{"compound": "Ba12Al14O33 (barium aluminum oxide)", "space_group": "P1, triclinic", "method": "r2SCAN", "E_form [eV per atom]": -3.21}
{"compound": "Y2ScIrO6 (yttrium scandium iridium oxide)", "space_group": "P21/c, monoclinic", "method": "HSE06", "calculated bandgap [eV]": 3.69}
{"compound": "β-(Al0.625Ga0.375)2O3/β-Al0.75In0.25GaO3 heterostructure, (010) orientation, at the in-plane lattice constant of β-Ga2O3", "method": "a dielectric-dependent hybrid + spin-orbit coupling", "remark": "this method failed a lab check: barrier for holes", "hole barrier from β-(Al0.625Ga0.375)2O3 into β-Al0.75In0.25GaO3 [eV]": -0.054}
{"compound": "Sr-Pt-Au compound SrPt2Au3", "space_group": "P6/mmm, hexagonal", "method": "r2SCAN", "remark": "without LO-TO splitting", "maximum zone-center phonon frequency (no LO-TO splitting) [cm⁻¹]": 190}